Computed values

compound  space group  functional  result
NiTa2TeSe4  Cmcm, orthorhombic  r2SCAN+rVV10  energy above the hull (EAH) 19 meV/atom; E_coh per atom 5.10 eV per atom; Fermi-level density of states 0.23 per eV per atom; bare linear specific-heat coefficient γb 4.32 mJ/(mol K²); ρ 7.77 g/cm3; energy of formation including the spin-orbit interaction -0.739 eV per atom
Ba2AgPuS5  Cmc21  r2SCAN+rVV10  energy above the hull (EAH) 62 meV/atom; E_coh per atom 4.67 eV per atom; Fermi-level density of states 0.52 per eV per atom; bare linear specific-heat coefficient γb 11.16 mJ/(mol K²); ρ 5.61 g/cm3; energy of formation including the spin-orbit interaction -1.712 eV per atom
intermetallic Ba6RhAg2Au  P21/c, monoclinic  r2SCAN  energy above the hull (EAH) 23 meV/atom; E_coh per atom 3.02 eV per atom; Fermi-level density of states 0.65 per eV per atom; bare linear specific-heat coefficient γb 15.3 mJ/(mol K²); ρ 5.40 g/cm3; energy of formation including the spin-orbit interaction -0.328 eV per atom
intermetallic La3Co4Sn13  Pm-3n, cubic  r2SCAN  energy above the hull (EAH) 25 meV/atom; E_coh per atom 3.97 eV per atom; Fermi-level density of states 0.35 per eV per atom; bare linear specific-heat coefficient γb 16.6 mJ/(mol K²); ρ 8.14 g/cm3; energy of formation including the spin-orbit interaction -0.312 eV per atom
hafnium manganese aluminum boride (Hf2Mn5AlB2)  P4/mbm, tetragonal  r2SCAN  energy above the hull (EAH) 80 meV/atom; E_coh per atom 4.86 eV per atom; Fermi-level density of states 0.49 per eV per atom; bare linear specific-heat coefficient γb 11.5 mJ/(mol K²); ρ 9.03 g/cm3; energy of formation including the spin-orbit interaction -0.376 eV per atom
intermetallic Ta5Nb2  I4/mmm, tetragonal  r2SCAN  energy above the hull (EAH) 6 meV/atom; E_coh per atom 7.52 eV per atom; Fermi-level density of states 1.29 per eV per atom; bare linear specific-heat coefficient γb 21.28 mJ/(mol K²); ρ 14.35 g/cm3; energy of formation including the spin-orbit interaction -0.004 eV per atom
Sc2MgCu3  P-3m1  r2SCAN  energy above the hull (EAH) 11 meV/atom; E_coh per atom 3.79 eV per atom; Fermi-level density of states 0.60 per eV per atom; bare linear specific-heat coefficient γb 8.52 mJ/(mol K²); ρ 5.16 g/cm3
Sr3Ag4In2  C2/m  r2SCAN  energy above the hull (EAH) 48 meV/atom; E_coh per atom 2.76 eV per atom; Fermi-level density of states 0.61 per eV per atom; bare linear specific-heat coefficient γb 12.96 mJ/(mol K²); ρ 6.18 g/cm3